DFT results

With PBEsol+DMFT, we obtain for NiAsS4 in C2/m an electronic specific heat coefficient of 12.810 mJ/(mol K²).